Pb3ZnLa5 (space group P63/mcm) / SevenNet-0 (machine-learned potential) / elastic constant C44: 8.88 GPa / Poisson's ratio (Hill average): 0.400 / longitudinal speed of sound in a polycrystal: 2.645 km/s / transverse speed of sound in a polycrystal: 1.079 km/s / elastic Debye temperature: 114.0 K
AgAsN2 (space group I-42d) / optB88-vdW / elastic constant C44: 48.37 GPa / highest zone-centre vibration of the computed cell: 713.9 cm⁻¹ / Poisson's ratio (Hill average): 0.349 / longitudinal speed of sound in a polycrystal: 5.137 km/s / transverse speed of sound in a polycrystal: 2.475 km/s / elastic Debye temperature: 348.3 K
ScRbGeBr6 (space group P312) / PBEsol / elastic constant C44: 5.52 GPa / highest zone-centre vibration of the computed cell: 253.1 cm⁻¹ / Poisson's ratio (Hill average): 0.335 / longitudinal speed of sound in a polycrystal: 2.372 km/s / transverse speed of sound in a polycrystal: 1.182 km/s / elastic Debye temperature: 120.0 K
W4Mn5 (space group P-3m1) / PET-OMat-S (machine-learned potential) / elastic constant C44: 69.93 GPa / Poisson's ratio (Hill average): 0.327 / longitudinal speed of sound in a polycrystal: 4.798 km/s / transverse speed of sound in a polycrystal: 2.433 km/s / elastic Debye temperature: 341.7 K
BeOsPb (space group I4mm) / PBEsol / elastic constant C44: 71.29 GPa / Poisson's ratio (Hill average): 0.240 / longitudinal speed of sound in a polycrystal: 4.153 km/s / transverse speed of sound in a polycrystal: 2.428 km/s / elastic Debye temperature: 320.5 K
Al2Ga3N4P (space group R3m) / PET-OMAD-S (machine-learned potential) / elastic constant C44: 72.96 GPa / Poisson's ratio (Hill average): 0.287 / Vickers hardness (empirical estimate): 11.50 GPa / longitudinal speed of sound in a polycrystal: 7.376 km/s / transverse speed of sound in a polycrystal: 4.033 km/s / elastic Debye temperature: 578.2 K
Ga2Au3Sr (space group P6/mmm) / PET-OMAD-S (machine-learned potential) / elastic constant C44: 27.69 GPa / Poisson's ratio (Hill average): 0.354 / longitudinal speed of sound in a polycrystal: 3.260 km/s / transverse speed of sound in a polycrystal: 1.552 km/s / elastic Debye temperature: 191.5 K
CuCdCa (space group P4/nmm) / MACE-MPA-0 (machine-learned potential) / elastic constant C44: 23.17 GPa / Poisson's ratio (Hill average): 0.313 / longitudinal speed of sound in a polycrystal: 3.481 km/s / transverse speed of sound in a polycrystal: 1.817 km/s / elastic Debye temperature: 211.3 K
Cu5Ba6O15 (space group R32) / SevenNet-0 (machine-learned potential) / elastic constant C44: 4.72 GPa / Poisson's ratio (Hill average): 0.413
Be4MgSSe4 (space group I-4m2) / PET-MAD-S 1.6 (machine-learned potential) / elastic constant C44: 46.42 GPa / Poisson's ratio (Hill average): 0.253 / longitudinal speed of sound in a polycrystal: 5.875 km/s / transverse speed of sound in a polycrystal: 3.377 km/s / elastic Debye temperature: 424.7 K
SnAgRh2 (space group Fm-3m) / PBEsol / elastic constant C44: 98.31 GPa / Drude plasma energy (mean over directions): 4.945 eV / resistivity times mean free path, ρλ (mean over directions): 14.58 10⁻¹⁶ Ω m² / Poisson's ratio (Hill average): 0.352 / longitudinal speed of sound in a polycrystal: 4.892 km/s / transverse speed of sound in a polycrystal: 2.337 km/s
V2Ti4C3 (space group P31m) / SevenNet-l3i5 (machine-learned potential) (remark: doubtful: the cell is unstable against strain in DFT) / elastic constant C44: 63.61 GPa / Poisson's ratio (Hill average): 0.303 / longitudinal speed of sound in a polycrystal: 7.561 km/s / transverse speed of sound in a polycrystal: 4.023 km/s / elastic Debye temperature: 577.7 K
MoPt4Ni3 (space group I4/mmm) / EAM (force field) / elastic constant C44: 87.33 GPa / Poisson's ratio (Hill average): 0.384 / longitudinal speed of sound in a polycrystal: 4.120 km/s / transverse speed of sound in a polycrystal: 1.788 km/s / elastic Debye temperature: 253.3 K
Zn2HgCdTe4 (space group P3m1) / PET-OMat-S (machine-learned potential) / elastic constant C44: 13.86 GPa / Poisson's ratio (Hill average): 0.313 / longitudinal speed of sound in a polycrystal: 3.112 km/s / transverse speed of sound in a polycrystal: 1.625 km/s / elastic Debye temperature: 168.7 K
reidite (ZrSiO4) (space group I41/a) / PBEsol / elastic constant C44: 94.68 GPa / highest zone-centre vibration of the computed cell: 875.0 cm⁻¹ / Poisson's ratio (Hill average): 0.304 / longitudinal speed of sound in a polycrystal: 8.678 km/s / transverse speed of sound in a polycrystal: 4.608 km/s / elastic Debye temperature: 716.6 K; vs experiment: ZrSiO4 (metamict zircon): transverse speed of sound 4.086 km/s (298 K, metamict, Hill average of single-crystal constants, ultrasonic pulse); ZrSiO4 (phase not stated): Poisson's ratio 0.25 (298 K); ZrSiO4 (zircon, I41/amd): Debye temperature 725 K (from elastic constants set iii); ZrSiO4 (zircon, metamict): longitudinal speed of sound 8.308 km/s (single crystal, 298 K, metamict (radiation-damaged), Hill average from single-crystal elastic constants, ultrasonic pulse)
Mg4HgO5 (space group I4/mmm) / MACE-MPA-0 (machine-learned potential) / elastic constant C44: 64.99 GPa / Poisson's ratio (Hill average): 0.272 / longitudinal speed of sound in a polycrystal: 5.965 km/s / transverse speed of sound in a polycrystal: 3.338 km/s / elastic Debye temperature: 496.2 K
Pd8YLa3Cd4 (space group R-3m) / PET-OMat-S (machine-learned potential) / elastic constant C44: 24.19 GPa / Poisson's ratio (Hill average): 0.333 / longitudinal speed of sound in a polycrystal: 3.483 km/s / transverse speed of sound in a polycrystal: 1.741 km/s / elastic Debye temperature: 208.0 K
BiLaMg2O6 (space group R-3) / SevenNet-l3i5 (machine-learned potential) / elastic constant C44: 55.93 GPa / Poisson's ratio (Hill average): 0.281 / longitudinal speed of sound in a polycrystal: 5.828 km/s / transverse speed of sound in a polycrystal: 3.215 km/s / elastic Debye temperature: 440.4 K
Cu2SiTe4 (space group I-42m) / MACE-MPA-0 (machine-learned potential) / elastic constant C44: 9.82 GPa / Poisson's ratio (Hill average): 0.348 / longitudinal speed of sound in a polycrystal: 2.554 km/s / transverse speed of sound in a polycrystal: 1.234 km/s / elastic Debye temperature: 135.5 K
CsK2LaI6 (space group R3) / PBEsol / elastic constant C44: 3.11 GPa / highest zone-centre vibration of the computed cell: 135.4 cm⁻¹ / Poisson's ratio (Hill average): 0.367 / longitudinal speed of sound in a polycrystal: 1.733 km/s / transverse speed of sound in a polycrystal: 0.794 km/s / elastic Debye temperature: 71.88 K
AsTeCl (space group P63mc) / PET-MAD-S 1.6+D3(BJ) (machine-learned potential) / elastic constant C44: 17.58 GPa / Poisson's ratio (Hill average): 0.235
AuGeP (space group P3m1) / PET-OMat-S (machine-learned potential) / elastic constant C44: 32.98 GPa / Poisson's ratio (Hill average): 0.374 / longitudinal speed of sound in a polycrystal: 3.806 km/s / transverse speed of sound in a polycrystal: 1.708 km/s / elastic Debye temperature: 219.1 K
Nb2TaC3 (space group P-6m2) / SevenNet-l3i5 (machine-learned potential) / elastic constant C44: 111.8 GPa / Poisson's ratio (Hill average): 0.297 / longitudinal speed of sound in a polycrystal: 7.144 km/s / transverse speed of sound in a polycrystal: 3.838 km/s / elastic Debye temperature: 561.6 K
BeLiSb (space group P4/nmm) / PET-MAD-S 1.6 (machine-learned potential) / elastic constant C44: 38.11 GPa / Poisson's ratio (Hill average): 0.230 / longitudinal speed of sound in a polycrystal: 4.624 km/s / transverse speed of sound in a polycrystal: 2.739 km/s / elastic Debye temperature: 352.6 K